VASP (HSE06) predicts that the 1:1:1 F/I/OLi-terminated Ge(111) surface (ε = −2%) has an IP of 4.74 eV. hybrid DFT (HSE06) predicts that the 1:1:1 H/I/OH-terminated Si(111) surface (ε = −2%) has an IP of 5.22 eV and an electron affinity χ of 4.32 eV.